| crystal | symmetry | theory | me* [m_e] |
|---|---|---|---|
| Ac2HgO4 | C2/m | r²SCAN | 0.95 |
| PtTeCl₂ | P-1, #2 | SCAN+rVV10 | 0.48 |
| RhCuS₂ | P2₁/m, #11 | r²SCAN | 0.37 |
| ZrCaNa₂O₄ | P2/m, #10 | r²SCAN | 1.30 |